Calculated properties

Formula  Space group  Method  Remark  Result
zinc monoxide (ZnO)  P4₂/mmc, no. 131  rigid-ion Morse (force field)  -  conventional cell volume 46.46 Å³; number of atoms in the cell 4; volume per atom 11.61 Å³
Ag₂ZrSiO₅  Pnna, no. 52  DFT-r2SCAN  -  conventional cell volume 461.5 Å³; number of formula units Z 4; volume per atom 12.82 Å³
Ti2WSi2Ge4  C2  DFT-r2SCAN  -  conventional cell volume (Z = 2) 267.7 Å³
MoCr₂  P6₃/mmc, no. 194  DFT-PBEsol  -  conventional cell volume (Z = 4) 152.8 Å³; volume per atom 12.73 Å³
KHo₂CuSe₄  Cmcm, no. 63  r²SCAN+rVV10  -  conventional cell volume 792.3 Å³; number of atoms in the cell 32; volume per atom 24.76 Å³
Co₃NiSi₈  C2/m, no. 12  GFN1-xTB (tight binding)  -  conventional cell volume 333.4 Å³; number of formula units Z 2
C₁₀H₄N₂S₂  P2₁/c, no. 14  rVV10  -  conventional cell volume 438.5 Å³; number of atoms in the cell 36
BeSe₂  Pnnm, no. 58  DFT (LDA)  -  conventional cell volume 100.9 Å³; number of atoms in the cell 6
HfTaSe4  C2/m  r²SCAN+rVV10  -  conventional cell volume (12 atoms) 282.4 Å³
potassium fluoride (KF)  Fm3̄m, no. 225  DFT (LDA)  -  conventional cell volume 138.1 Å³; number of atoms in the cell 8
BaScCuTe3  P21/m  r²SCAN+rVV10  -  conventional cell volume (12 atoms) 362.6 Å³; volume per atom 30.22 Å³
SrSbO3  R-3  SevenNet-l3i5 (machine-learned potential)  -  conventional cell volume (hexagonal axes, 30 atoms) 443.8 Å³; volume per atom 14.79 Å³
Sr₃MgCd₃  C2/m, no. 12  r²SCAN+rVV10  -  conventional cell volume (Z = 4) 926.5 Å³
Fr₂SiAs₂  Ibam, no. 72  r²SCAN+rVV10  -  conventional cell volume (20 atoms) 729.8 Å³; volume per atom 36.49 Å³
hexagonal trilithium antimonide  -  DFT-r2SCAN  -  conventional cell volume (Z = 2) 157.7 Å³
KBOC (K₃B₆O₁₀Cl)  R3m, no. 160  SCAN  -  conventional cell volume (hexagonal axes, Z = 3) 770.4 Å³; volume per atom 12.84 Å³
rock-salt indium monoarsenide  -  DFT-HSE06  -  conventional cell volume 183.0 Å³; number of formula units Z 4
KNaCdTe2  P-1  DFT-PBE  -  conventional cell volume (Z = 2) 367.9 Å³; volume per atom 36.79 Å³
La2AlN3  C2/c  DFT-r2SCAN  -  conventional cell volume 735.8 Å³; number of atoms in the cell 48
NaZnP  P6̄2m, no. 189  LAK  -  conventional cell volume (9 atoms) 159.8 Å³
Sn2Ge3Si14  C2221  r²SCAN+rVV10  -  conventional cell volume 1668 Å³; number of atoms in the cell 76
Bi₃Ti₃O₁₁  Pn3̄, no. 201  DFT-r2SCAN  -  conventional cell volume 799.7 Å³; number of atoms in the cell 68
Ba5NiO2  P21/m  DFT-r2SCAN  -  conventional cell volume (Z = 4) 1372 Å³
InGaAlBAs₂N₂  P1, no. 1  DFT-PBEsol  -  conventional cell volume 122.2 Å³; number of formula units Z 1
SeS₇  P1, no. 1  r²SCAN+D3(BJ)  -  conventional cell volume 200.8 Å³; number of atoms in the cell 8
GeWO₅  Cm, no. 8  SevenNet-l3i5 (machine-learned potential)  -  conventional cell volume (Z = 6) 512.0 Å³
TiMoCu₆  P4/mmm, no. 123  DFT-r2SCAN  -  conventional cell volume (8 atoms) 103.4 Å³
SrLi₄CTe  R3m, no. 160  PET-OMat-S (machine-learned potential)  -  conventional cell volume (hexagonal axes) 379.2 Å³; number of atoms in the cell 21
AgAuCd₂Ga₂Te₆  P1, no. 1  MACE-MPA-0 (machine-learned potential)  -  conventional cell volume (Z = 1) 399.4 Å³; volume per atom 33.29 Å³
Li₂Ti₂CO₂  R3̄m, no. 166  DFT-r2SCAN  -  conventional cell volume (hexagonal axes, Z = 3) 189.0 Å³
Pt3Sn2TeS  R3m  DFT-PBEsol  doubtful: it relaxed to a cell whose proportions differ from the given one's by over 8%  conventional cell volume (hexagonal axes, Z = 3) 428.5 Å³; volume per atom 20.41 Å³
Sr₂PH  P3m1, no. 156  DFT-PBEsol  -  conventional cell volume (Z = 1) 114.4 Å³